First-principles data

crystal & symmetry & functional & result \\
\hline
Ag₃P₁₁ (silver phosphide) & Cm, No. 8 & DFT-r2SCAN & cell volume (Z = 2) 575.1 Å³ \\
NaAs & P21/c & DFT-r2SCAN & cell volume (16 atoms) 374.6 Å³; volume per atom 23.41 Å³ \\
Li₃CuSiS₄ & Pnma, No. 62 & DFT-r2SCAN & cell volume (Z = 4) 628.6 Å³ \\
intermetallic TaPd & P4/nmm, No. 129 & BLYP & cell volume (Z = 2) 69.55 Å³ \\
InAlGa₂P₄ (indium aluminum gallium phosphide) & Cm, No. 8 & GFN1-xTB (tight binding) & cell volume 366.6 Å³; number of formula units Z 2 \\
intermetallic YCr₄Al₈ & I4/mmm, No. 139 & DFT-r2SCAN & cell volume (26 atoms) 421.7 Å³ \\
CoNiO₃ (cobalt nickel oxide) & R-3, No. 148 & DFT-r2SCAN & cell volume (hexagonal axes) 262.4 Å³; number of formula units Z 6; volume per atom 8.746 Å³ \\
W₂Re₁₀C₇ (tungsten rhenium carbide) & P-6m2, No. 187 & DFT-r2SCAN & cell volume (38 atoms) 429.0 Å³ \\
LiYTe₂ (lithium yttrium telluride) & P4/mmm, No. 123 & PET-OMat-S (machine-learned potential) & cell volume (4 atoms) 115.1 Å³ \\
Cu₂ZrCl₆ (copper zirconium chloride) & C2, No. 5 & r²SCAN+D4 & cell volume 409.7 Å³; number of formula units Z 2 \\
intermetallic BaCuAu & P6₃/mmc, No. 194 & DFT-r2SCAN & cell volume 158.9 Å³; number of atoms in the cell 6 \\
intermetallic La₆Co₂Bi & Immm, No. 71 & DFT-r2SCAN & cell volume (Z = 4) 1085 Å³ \\